[r2SCAN+D3(BJ)] C14H12N2S4 (P-1): unit cell volume (Z = 1) = 348.1 Å³
[DFT (PBEsol)] RhPd3 (Pmmn): unit cell volume = 115.4 Å³, number of atoms in the cell = 8
[PET-OMat-S (machine-learned potential)] Yb2GdIn3 (P-3m1): unit cell volume (6 atoms) = 157.5 Å³
[SevenNet-l3i5 (machine-learned potential)] Sr2HfTiO6 (Amm2): unit cell volume = 269.0 Å³, number of formula units Z = 2
[PET-MAD-S 1.6 (machine-learned potential)] ZrAg3 (P63/mmc): cell volume = 149.6 Å³, number of formula units Z = 2
[SevenNet-l3i5+D3(BJ) (machine-learned potential)] InAlO3 (P63/mmc): unit-cell volume = 110.8 Å³, number of atoms in the cell = 10
[r2SCAN meta-GGA] Ga(OH)2F (Cc): cell volume = 202.6 Å³, number of formula units Z = 4
[MS-PBEl] HfZr7C4O (R3m): unit cell volume (hexagonal axes, Z = 3) = 610.7 Å³
[r2SCAN+D3(BJ)] monteponite (CdO): cell volume (8 atoms) = 103.0 Å³
[revTPSS] NaVSi2O6 (C2/c): conventional cell volume (Z = 4) = 432.8 Å³
[r2SCAN+SOC] LiAgGa2S4 (I-4): unit cell volume (16 atoms) = 332.2 Å³, volume per atom = 20.76 Å³
[SOGGA] LaAu4In (F-43m): unit cell volume (24 atoms) = 485.8 Å³
[rev-vdW-DF2] CTe2 (Pbcn): cell volume V = 399.3 Å³, number of formula units Z = 4
[r2SCAN+U] In3CrO6 (R-3): unit cell volume (hexagonal axes, Z = 6) = 734.4 Å³
[r2SCAN meta-GGA] V5CoPt4 (P4/mmm): unit cell volume (10 atoms) = 135.1 Å³
[r2SCAN+rVV10] Al2Te4O11 (P21/c): volume of the unit cell (34 atoms) = 479.4 Å³
[HSE06 hybrid DFT] Heusler Co2MnSn: unit cell volume = 234.7 Å³, number of atoms in the cell = 16, volume per atom = 14.67 Å³
[r2SCAN+rVV10] Cs2NaAlF6 (Fm-3m): unit-cell volume (40 atoms) = 620.4 Å³
[PBE+D3(BJ)] 2H-WSSe (P63mc): unit cell volume = 111.4 Å³, number of atoms in the cell = 6
[MACE-MPA-0 (machine-learned potential)] LaTaO4 (P-4m2): unit-cell volume = 75.77 Å³, number of formula units Z = 1
[HSEsol] La3SbSe3 (Pnma): unit-cell volume (Z = 4) = 841.1 Å³
[PET-OMat-S (machine-learned potential)] Ge2SSe (R-3m): cell volume V (hexagonal axes) = 257.2 Å³, number of formula units Z = 3
[DFT (PBEsol)] La2AgAl7 (P-4m2): volume of the unit cell = 206.1 Å³, number of formula units Z = 1, volume per atom = 20.61 Å³
[DFT (PBEsol)] Sc2InY2N5 (Immm): cell volume (20 atoms) = 254.8 Å³, volume per atom = 12.74 Å³
[DFT (PBEsol)] CsCl-type MgRh (Pm-3m): unit cell volume (2 atoms) = 29.30 Å³, volume per atom = 14.65 Å³
[DFT (PBE)] SrPd2As2 (I4/mmm): unit cell volume = 204.2 Å³, number of formula units Z = 2
[r2SCAN meta-GGA] Mn4Si3 (I222): cell volume V = 539.7 Å³, number of atoms in the cell = 42
[SevenNet-l3i5 (machine-learned potential)] Ca2Mg3Pd (R-3m): unit-cell volume (hexagonal axes, 18 atoms) = 442.3 Å³
[HSE06 hybrid DFT] Ba5SnS6 (C2/m): volume of the unit cell = 757.2 Å³, number of formula units Z = 2
[HSE06 hybrid DFT] CaO3 (Aea2): unit cell volume = 196.6 Å³, number of atoms in the cell = 16
[DFT (PBEsol)] L12 CuNi3: unit cell volume (4 atoms) = 42.33 Å³
[PET-OMat-S (machine-learned potential)] KNaZn2P2 (P4mm): unit-cell volume = 130.7 Å³, number of formula units Z = 1